Calculated properties

When Ca3AlP3 (space group Cmce) is calculated with r2SCAN, the V/N is 23.4 Å³/atom.

When Cu3VO4 (space group Pnma) is calculated with r²SCAN+U, the total magnetic moment per atom is 0.00 μB per atom.